formula & symmetry & functional & result \\
\hline
spinel Al$_2$ZnS$_4$ & - & a calculation of effective masses (r2SCAN on HSE06's structure, without spin-orbit coupling) & depth of the highest opposite-spin valence state below the valence band maximum 0.00 eV \\
MgZnGe2O6 & R3 & a calculation of effective masses (r2SCAN on HSE06's structure, without spin-orbit coupling) & depth of the highest opposite-spin valence state below the valence band maximum 0.00 eV \\
CuGaGe2P4 & I-4 & a calculation of effective masses (r2SCAN on HSE06's structure, without spin-orbit coupling) & depth of the highest opposite-spin valence state below the valence band maximum 0.00 eV; average effective mass of the heavier carrier (r2SCAN) 0.37 m0 \\